| Crystal | Functional | Remark | k_AF (T = 300 K) [W m⁻¹ K⁻¹] | Thermal diffusivity at room temperature [mm²/s] |
|---|---|---|---|---|
| non-crystalline Te-As-Ge-In (10 at.% As, 9 at.% Ge and 8 at.% In, balance Te) | r2SCAN+rVV10 | a learned potential made the glass; this method failed its lab check; its conductivities tend to be low | 0.129 | 0.112 |
| non-crystalline C-B-N (26 at.% B and 9 at.% N, balance C, 2.382 g/cc) | r2SCAN+rVV10 | a learned potential made the glass; this method failed its lab check; its conductivities tend to be low | 1.86 | 0.929 |
| non-crystalline Si-Al-P-O (cation ratio Si:Al:P = 82:10:8) | r2SCAN+rVV10 | a learned potential made the glass; this method failed its lab check; its conductivities tend to be low | 0.942 | 0.556 |
| non-crystalline As-Ge-Se (31 at.% Ge and 31 at.% Se, balance As) | r2SCAN+rVV10 | a learned potential made the glass; this method failed its lab check; its conductivities tend to be low | 0.188 | 0.127 |
| non-crystalline hafnium yttrium silicon oxide (Hf0.48Y0.33Si0.19O1.835) | r2SCAN+rVV10 | a learned potential made the glass; this method failed its lab check; its conductivities tend to be low | 0.762 | 0.326 |
| non-crystalline C-B (5 at.% B, balance C, 3.021 g/cc) | r2SCAN+rVV10 | a learned potential made the glass; this method failed its lab check; its conductivities tend to be low | 2.24 | 1.09 |
| non-crystalline Al24.5Si14.8Ba3O34.6N23.1 | r2SCAN+rVV10 | a learned potential made the glass; this method failed its lab check; its conductivities tend to be low | 1.16 | 0.536 |
| non-crystalline titanium niobium tantalum oxide (Ti0.46Nb0.32Ta0.22O2.27) | r2SCAN+rVV10 | a learned potential made the glass; this method failed its lab check; its conductivities tend to be low | 0.864 | 0.371 |
| non-crystalline IZO (In:Zn = 93:7) | r2SCAN+rVV10 | a learned potential made the glass; this method failed its lab check; its conductivities tend to be low | 0.805 | 0.325 |
| non-crystalline Te-In-Ge (12 at.% In and 11 at.% Ge, balance Te) | r2SCAN+rVV10 | a learned potential made the glass; this method failed its lab check; its conductivities tend to be low | 0.135 | 0.117 |
| non-crystalline silicon titanium niobium oxide (Si0.37Ti0.32Nb0.31O2.155) | r2SCAN+rVV10 | a learned potential made the glass; this method failed its lab check; its conductivities tend to be low | 0.846 | 0.411 |
| amorphous Ge46S40Te14 | r2SCAN+rVV10 | a learned potential made the glass; this method failed its lab check; its conductivities tend to be low | 0.210 | 0.143 |
| amorphous Sn34Ga33In33 oxide | r2SCAN+rVV10 | a learned potential made the glass; this method failed its lab check; its conductivities tend to be low | 0.798 | 0.318 |
| amorphous As29Ge23S24Se24 | r2SCAN+rVV10 | a learned potential made the glass; this method failed its lab check; its conductivities tend to be low | 0.168 | 0.119 |
| non-crystalline hafnium aluminum lanthanum oxide (Hf0.67Al0.18La0.15O1.835) | r2SCAN+rVV10 | a learned potential made the glass; this method failed its lab check; its conductivities tend to be low | 0.806 | 0.330 |
| an amorphous solid of 31.2% In2O3, 31.2% Ga2O3, 37.5% ZnO by moles | r2SCAN+rVV10 | a learned potential made the glass; this method failed its lab check; its conductivities tend to be low | 0.775 | 0.303 |
| amorphous Ti54Nb26Bi20 oxide | r2SCAN+rVV10 | a learned potential made the glass; this method failed its lab check; its conductivities tend to be low | 0.864 | 0.364 |
| amorphous Zn80In20 oxide | r2SCAN+rVV10 | a learned potential made the glass; this method failed its lab check; its conductivities tend to be low | 0.789 | 0.293 |
| amorphous In61Ga29Sn10 oxide | r2SCAN+rVV10 | a learned potential made the glass; this method failed its lab check; its conductivities tend to be low | 0.765 | 0.307 |
| non-crystalline silicon yttrium boron oxide (Si0.55Y0.4B0.05O1.775) | r2SCAN+rVV10 | a learned potential made the glass; this method failed its lab check; its conductivities tend to be low | 0.711 | 0.351 |
| non-crystalline tantalum zirconium titanium oxide (Ta0.64Zr0.2Ti0.16O2.32) | r2SCAN+rVV10 | a learned potential made the glass; this method failed its lab check; its conductivities tend to be low | 0.767 | 0.329 |
| non-crystalline Te-Ge-Sb (15 at.% Ge and 13 at.% Sb, balance Te) | r2SCAN+rVV10 | a learned potential made the glass; this method failed its lab check; its conductivities tend to be low | 0.142 | 0.122 |
| non-crystalline hafnium titanium yttrium oxide (Hf0.59Ti0.29Y0.12O1.94) | r2SCAN+rVV10 | a learned potential made the glass; this method failed its lab check; its conductivities tend to be low | 0.871 | 0.338 |
| non-crystalline Se-Ge-Te (33 at.% Ge and 8 at.% Te, balance Se) | r2SCAN+rVV10 | a learned potential made the glass; this method failed its lab check; its conductivities tend to be low | 0.146 | 0.116 |
| non-crystalline La20.2Al12Hf10.7O32N25.1 | r2SCAN+rVV10 | a learned potential made the glass; this method failed its lab check; its conductivities tend to be low | 0.708 | 0.333 |
| non-crystalline (Ta0.55Nb0.45)2O5 | r2SCAN+rVV10 | a learned potential made the glass; the cells have voids; this method failed its lab check; its conductivities tend to be low | 0.645 | 0.317 |
| non-crystalline silicon zirconium phosphorus oxide (Si0.71Zr0.23P0.06O2.03) | r2SCAN+rVV10 | a learned potential made the glass; the cells have voids; this method failed its lab check; its conductivities tend to be low | 0.726 | 0.410 |
| non-crystalline Se-As-Sb-In (29 at.% As, 10 at.% Sb and 9 at.% In, balance Se) | r2SCAN+rVV10 | a learned potential made the glass; this method failed its lab check; its conductivities tend to be low | 0.157 | 0.114 |
| non-crystalline Si26.7Sr8.6Al5.8O35.3N23.6 | r2SCAN+rVV10 | a learned potential made the glass; this method failed its lab check; its conductivities tend to be low | 0.795 | 0.410 |
| non-crystalline Hf28.5Al11.6O30.5N29.3 | r2SCAN+rVV10 | a learned potential made the glass; this method failed its lab check; its conductivities tend to be low | 0.778 | 0.319 |
| non-crystalline Si-Se-Ge (34 at.% Se and 31 at.% Ge, balance Si) | r2SCAN+rVV10 | a learned potential made the glass; this method failed its lab check; its conductivities tend to be low | 0.243 | 0.161 |
| amorphous Si69Ca31 oxynitride with 50% N | r2SCAN+rVV10 | a learned potential made the glass; this method failed its lab check; its conductivities tend to be low | 0.966 | 0.479 |